Computed values

| crystal | symmetry | functional | remark | energy of mixing from HgSe and HgS in the P3221 structure [meV/atom] |
|---|---|---|---|---|
| Hg2SeS | P1 | HSE06+D3(BJ) | doubtful: it includes the strain energy of another functional's geometry | 6.392 |